HISS+SOC run on W2Si in P-3m1, no. 164 finished: density of states within about 0.2 eV of the Fermi level = 0.481 states/eV per atom, mean Fermi velocity = 7.106 10⁵ m/s
rev-vdW-DF2 run on Nb3WMo4 in P4/mmm, no. 123 finished: density of states within about 0.2 eV of the Fermi level = 0.544 states/eV per atom
LDA run on Ni3Zn2Sn in P-3m1, no. 164, strained +3.6% in shear between [11-20] and [0001] finished: density of states within about 0.2 eV of the Fermi level = 0.511 states/eV per atom
AM05 run on BaPdCuGa in R3m, no. 160, (0001) biaxial strain, ε = -3% finished: density of states within about 0.2 eV of the Fermi level = 0.625 states/eV per atom, mean Fermi velocity = 5.132 10⁵ m/s, mean in-plane stress, positive in tension = -4.496 GPa